With r2SCAN+rVV10, we obtain for In6CuSb2 (#189) a distance to the convex hull of 141 meV/atom, an atomisation energy per atom of 2.82 eV per atom, a density of states at the Fermi level of 0.42 per eV per atom, an unenhanced Sommerfeld coefficient γ of 8.82 mJ/(mol K²), a density of 7.33 g/cm3 and a ΔEf with SOC of 0.027 eV per atom.